crystal, space group, system, method, remark, result
quartz-type boron arsenate, -, conduction-band electrons, HSE06 with spin–orbit coupling, -, S at carrier concentration 1e+18 cm⁻³ and T = 900 K -573 uV/K; S at carrier concentration 1e+19 cm⁻³ and T = 900 K -376 uV/K; S at carrier concentration 1e+20 cm⁻³ and T = 900 K -188 uV/K; S at carrier concentration 1e+21 cm⁻³ and T = 900 K -45 uV/K
OsSc4Cl4, C2/c, conduction-band electrons, HSE06 with spin–orbit coupling, -, S at carrier concentration 1e+18 cm⁻³ and T = 900 K -409 uV/K; S at carrier concentration 1e+19 cm⁻³ and T = 900 K -619 uV/K; S at carrier concentration 1e+20 cm⁻³ and T = 900 K -427 uV/K; S at carrier concentration 1e+21 cm⁻³ and T = 900 K -228 uV/K
B1 rubidium chloride, -, conduction-band electrons, r2SCAN with spin–orbit coupling, -, S at carrier concentration 1e+18 cm⁻³ and T = 900 K -529 uV/K; S at carrier concentration 1e+19 cm⁻³ and T = 900 K -332 uV/K; S at carrier concentration 1e+20 cm⁻³ and T = 900 K -152 uV/K
B1 strontium telluride, -, conduction-band electrons, HSE06 with spin–orbit coupling, -, S at carrier concentration 1e+18 cm⁻³ and T = 900 K -621 uV/K; S at carrier concentration 1e+19 cm⁻³ and T = 900 K -423 uV/K; S at carrier concentration 1e+20 cm⁻³ and T = 900 K -231 uV/K; S at carrier concentration 1e+21 cm⁻³ and T = 900 K -79 uV/K
Au2CaF8, I422, hole carriers, r2SCAN with spin–orbit coupling, -, S at carrier concentration 1e+18 cm⁻³ and T = 900 K 868 uV/K; S at carrier concentration 1e+19 cm⁻³ and T = 900 K 670 uV/K; S at carrier concentration 1e+20 cm⁻³ and T = 900 K 471 uV/K; S at carrier concentration 1e+21 cm⁻³ and T = 900 K 272 uV/K
cubic titanium pyrophosphate, Pa-3, conduction-band electrons, r2SCAN with spin–orbit coupling, -, S at carrier concentration 1e+18 cm⁻³ and T = 900 K -779 uV/K; S at carrier concentration 1e+19 cm⁻³ and T = 900 K -581 uV/K; S at carrier concentration 1e+20 cm⁻³ and T = 900 K -383 uV/K; S at carrier concentration 1e+21 cm⁻³ and T = 900 K -188 uV/K
Ga3AsTe2Se, Cm, conduction-band electrons, r2SCAN with spin–orbit coupling, "The undoped crystal's own electrons and holes change the coefficient by 10 μV/K or more up to 10¹⁸ per cm³ at 900 K, and the second set's often at heavier doping and lower temperature too. Those values hang on the gap, and on giving electrons and holes the same relaxation time. r2SCAN usually makes a gap too narrow. HSE06 gives these bands a gap of 1.31 eV", S at carrier concentration 1e+18 cm⁻³ and T = 900 K -542 uV/K; S at carrier concentration 1e+19 cm⁻³ and T = 900 K -368 uV/K; S at carrier concentration 1e+20 cm⁻³ and T = 900 K -197 uV/K; S at carrier concentration 1e+21 cm⁻³ and T = 900 K -76 uV/K
ZrHfSrBaO6, P21, conduction-band electrons, r2SCAN with spin–orbit coupling, -, S at carrier concentration 1e+18 cm⁻³ and T = 900 K -690 uV/K; S at carrier concentration 1e+19 cm⁻³ and T = 900 K -492 uV/K; S at carrier concentration 1e+20 cm⁻³ and T = 900 K -301 uV/K; S at carrier concentration 1e+21 cm⁻³ and T = 900 K -140 uV/K
hexagonal GST-147, -, conduction-band electrons, HSE06 with spin–orbit coupling, -, S at carrier concentration 1e+18 cm⁻³ and T = 900 K 45 uV/K; S at carrier concentration 1e+19 cm⁻³ and T = 900 K -63 uV/K
zinc-blende GaP, F-43m, holes, r2SCAN with spin–orbit coupling, -, S at carrier concentration 1e+18 cm⁻³ and T = 900 K 678 uV/K; S at carrier concentration 1e+19 cm⁻³ and T = 900 K 480 uV/K; S at carrier concentration 1e+20 cm⁻³ and T = 900 K 285 uV/K; S at carrier concentration 1e+21 cm⁻³ and T = 900 K 115 uV/K
AlPO4, P21, holes, HSE06 with spin–orbit coupling, -, S at carrier concentration 1e+18 cm⁻³ and T = 900 K 820 uV/K; S at carrier concentration 1e+19 cm⁻³ and T = 900 K 622 uV/K; S at carrier concentration 1e+20 cm⁻³ and T = 900 K 424 uV/K; S at carrier concentration 1e+21 cm⁻³ and T = 900 K 227 uV/K
NiP (nickel monophosphide), Pbca, conduction-band electrons, r2SCAN with spin–orbit coupling, "The undoped crystal's own electrons and holes change the coefficient by 10 μV/K or more up to 10²¹ per cm³ at 300 K, up to 10²¹ at 600 K and up to 10²¹ at 900 K, and the second set's often at heavier doping and lower temperature too. Those values hang on the overlap, and on giving electrons and holes the same relaxation time. r2SCAN can close a real gap. HSE06 gives these bands no gap", S at carrier concentration 1e+18 cm⁻³ and T = 900 K -12 uV/K; S at carrier concentration 1e+19 cm⁻³ and T = 900 K -12 uV/K; S at carrier concentration 1e+20 cm⁻³ and T = 900 K -13 uV/K; S at carrier concentration 1e+21 cm⁻³ and T = 900 K -18 uV/K